{"formula": "monoclinic GaAlO3", "sg": "C2/m", "case": "point defect Cr_Ga", "xc": "DFT-HSE06", "zero-phonon line for electron capture in charge state +1 [eV]": 2.75, "reorganization energy for electron capture by the q = +1 defect [eV]": 1.54, "⟨ħω⟩ (e⁻ capture, initial q = +1) [meV]": 94, "lower bound to the Huang-Rhys S factor for electron capture at a centre in charge state +1": 16.3, "classical nonradiative multiphonon (NMP) barrier for electron capture in charge state +1 [eV]": 0.24, "peak emission energy E_em for electron capture at charge +1 (if radiative) [eV]": 1.21}
{"formula": "Zn2GaO2N", "sg": "Cmc21", "case": "point defect v_Zn", "xc": "r2SCAN with HSE06 band edges", "zero-phonon line for hole capture in charge state -2 [eV]": 2.37, "reorganization energy for hole capture by the q = -2 defect [eV]": 0.66, "average phonon energy ⟨ħω⟩ for hole trapping at a defect of charge -2 [meV]": 51, "lower limit of the Huang-Rhys parameter for hole capture at q = -2": 12.9, "classical energy barrier for hole capture by multiphonon emission at charge -2 [eV]": 1.10, "photoluminescence peak energy for radiative recombination of a valence-band hole with the defect in charge state -2 [eV]": 1.71}
{"formula": "CaGe4O9", "sg": "C2", "case": "point defect O_i", "xc": "r2SCAN with HSE06 band edges", "zero-phonon line for hole capture in charge state -1 [eV]": 2.96, "reorganization energy for hole capture by the q = -1 defect [eV]": 2.45}
{"formula": "K3(CO3)F", "sg": "R-3c", "case": "point defect F_O", "xc": "r2SCAN with HSE06 band edges", "zero-phonon line for electron capture in charge state +1 [eV]": 3.06, "classical nonradiative multiphonon (NMP) barrier for electron capture in charge state +1 [eV]": 0.00}
{"formula": "NdPS", "sg": "Pnma", "case": "point defect As_S, Wyckoff 4c, x = 0.48, y = 0.25, z = 0.69", "xc": "r2SCAN with HSE06 band edges", "zero-phonon line for hole capture in charge state -1 [eV]": 0.54, "reorganization energy for hole capture by the q = -1 defect [eV]": 0.21, "average phonon energy ⟨ħω⟩ for hole trapping at a defect of charge -1 [meV]": 14, "lower limit of the Huang-Rhys parameter for hole capture at q = -1": 15.2, "classical energy barrier for hole capture by multiphonon emission at charge -1 [eV]": 0.13, "photoluminescence peak energy for radiative recombination of a valence-band hole with the defect in charge state -1 [eV]": 0.33}
{"formula": "silver ditungstate (Ag2W2O7)", "sg": "P-1", "case": "point defect N_O, 2i Wyckoff site with reduced coordinates (0.11, 0.14, 1.0)", "xc": "r2SCAN with HSE06 band edges", "zero-phonon line for electron capture in charge state 0 [eV]": 1.88, "reorganization energy for electron capture by the q = 0 defect [eV]": 0.31, "⟨ħω⟩ (e⁻ capture, initial q = 0) [meV]": 58, "lower bound to the Huang-Rhys S factor for electron capture at a centre in charge state 0": 5.4, "classical nonradiative multiphonon (NMP) barrier for electron capture in charge state 0 [eV]": 1.96, "peak emission energy E_em for electron capture at charge 0 (if radiative) [eV]": 1.57}
{"formula": "ordered ZnTe0.8S0.2", "sg": "Imm2", "case": "point defect H_i", "xc": "r2SCAN+rVV10 with HSE06 band edges", "zero-phonon line for hole capture in charge state 0 [eV]": 1.43, "reorganization energy for hole capture by the q = 0 defect [eV]": 1.14, "average phonon energy ⟨ħω⟩ for hole trapping at a defect of charge 0 [meV]": 111, "classical energy barrier for hole capture by multiphonon emission at charge 0 [eV]": 0.02}
{"formula": "Lu3ScO6", "sg": "R-3", "case": "F on O's site, site 18f at 0.03 0.21 0.4", "xc": "r2SCAN with HSE06 band edges", "zero-phonon line for hole capture in charge state 0 [eV]": 5.11, "reorganization energy for hole capture by the q = 0 defect [eV]": 1.15, "average phonon energy ⟨ħω⟩ for hole trapping at a defect of charge 0 [meV]": 54, "lower limit of the Huang-Rhys parameter for hole capture at q = 0": 21.2, "classical energy barrier for hole capture by multiphonon emission at charge 0 [eV]": 3.40, "photoluminescence peak energy for radiative recombination of a valence-band hole with the defect in charge state 0 [eV]": 3.96}
{"formula": "ordered Mg0.5Cd0.5Se", "sg": "P-4m2", "case": "point defect v_Se", "xc": "r2SCAN+rVV10 with HSE06 band edges", "remark": "further charges may be stable", "zero-phonon line for hole capture in charge state +1 [eV]": 1.62, "reorganization energy for hole capture by the q = +1 defect [eV]": 1.20, "average phonon energy ⟨ħω⟩ for hole trapping at a defect of charge +1 [meV]": 13, "lower limit of the Huang-Rhys parameter for hole capture at q = +1": 95.6, "classical energy barrier for hole capture by multiphonon emission at charge +1 [eV]": 0.04}
{"formula": "Bi2O2(SeO4)", "sg": "Ccce", "case": "point defect C_O, 16i Wyckoff site with reduced coordinates (0.16, 0.18, 0.41)", "xc": "r2SCAN with HSE06 band edges", "remark": "further charges may be stable", "zero-phonon line for electron capture in charge state +2 [eV]": 1.89, "reorganization energy for electron capture by the q = +2 defect [eV]": 1.85, "⟨ħω⟩ (e⁻ capture, initial q = +2) [meV]": 33, "lower bound to the Huang-Rhys S factor for electron capture at a centre in charge state +2": 55.9, "classical nonradiative multiphonon (NMP) barrier for electron capture in charge state +2 [eV]": 0.00}
{"formula": "InSb2S4Cl", "sg": "C2/m", "case": "point defect Mn_In", "xc": "r2SCAN+rVV10 with HSE06 band edges", "zero-phonon line for electron capture in charge state 0 [eV]": 1.27}
{"formula": "In2Li2SiSe6", "sg": "Cc, #9", "case": "indium-site samarium, 4a site at (0.34, 0.07, 0.01)", "xc": "r2SCAN+rVV10 with HSE06 band edges", "zero-phonon line for electron capture in charge state +1 [eV]": 2.20, "reorganization energy for electron capture by the q = +1 defect [eV]": 0.78, "⟨ħω⟩ (e⁻ capture, initial q = +1) [meV]": 24, "lower bound to the Huang-Rhys S factor for electron capture at a centre in charge state +1": 32.5, "classical nonradiative multiphonon (NMP) barrier for electron capture in charge state +1 [eV]": 0.64, "peak emission energy E_em for electron capture at charge +1 (if radiative) [eV]": 1.42}
{"formula": "scheelite-type calcium molybdate", "sg": "I41/a", "case": "point defect Ca_i", "xc": "r2SCAN with HSE06 band edges", "remark": "further charges may be stable", "zero-phonon line for hole capture in charge state +1 [eV]": 3.45, "average phonon energy ⟨ħω⟩ for hole trapping at a defect of charge +1 [meV]": 77, "photoluminescence peak energy for radiative recombination of a valence-band hole with the defect in charge state +1 [eV]": 2.45, "full width at half maximum of the emission band at 300 K for hole capture at charge +1 [eV]": 0.69}
{"formula": "La3YSe6", "sg": "P21/c", "case": "Se vacancy, site 4e at 0.26 0.68 0.08", "xc": "r2SCAN+rVV10 with HSE06 band edges", "zero-phonon line for hole capture in charge state +1 [eV]": 1.65, "reorganization energy for hole capture by the q = +1 defect [eV]": 0.57, "average phonon energy ⟨ħω⟩ for hole trapping at a defect of charge +1 [meV]": 16, "classical energy barrier for hole capture by multiphonon emission at charge +1 [eV]": 0.50, "photoluminescence peak energy for radiative recombination of a valence-band hole with the defect in charge state +1 [eV]": 1.08, "full width at half maximum of the emission band at 300 K for hole capture at charge +1 [eV]": 0.41}
{"formula": "orthorhombic YF3", "sg": "Pnma", "case": "Mg on Y's site", "xc": "DFT-HSE06", "remark": "further charges may be stable", "zero-phonon line for electron capture in charge state 0 [eV]": 8.76, "reorganization energy for electron capture by the q = 0 defect [eV]": 2.98, "⟨ħω⟩ (e⁻ capture, initial q = 0) [meV]": 59, "lower bound to the Huang-Rhys S factor for electron capture at a centre in charge state 0": 50.3, "classical nonradiative multiphonon (NMP) barrier for electron capture in charge state 0 [eV]": 2.81, "peak emission energy E_em for electron capture at charge 0 (if radiative) [eV]": 5.78}
{"formula": "Cu1 Ga1 S1 Te1", "sg": "Cc, #9", "case": "Tm-for-Cu substitution", "xc": "r2SCAN with HSE06 band edges", "remark": "further charges may be stable", "zero-phonon line for electron capture in charge state +1 [eV]": 0.82, "reorganization energy for electron capture by the q = +1 defect [eV]": 0.52, "⟨ħω⟩ (e⁻ capture, initial q = +1) [meV]": 21, "lower bound to the Huang-Rhys S factor for electron capture at a centre in charge state +1": 25.4, "classical nonradiative multiphonon (NMP) barrier for electron capture in charge state +1 [eV]": 0.04}